Calculated properties

NaGe3P3 (Pmc21), temp. 300 K
functional: r2SCAN meta-GGA
single-grain lattice thermal conductivity κ_l (a axis, 100 nm grain): 7.0 W/m-K
lattice thermal conductivity along the b axis within a single 100 nm grain: 0.56 W/m-K
κ_L ∥ c (within one 100 nm grain): 1.3 W/m-K

La3IrAu (Pnma)
functional: r2SCAN meta-GGA
atomic volume: 29.7 A^3/atom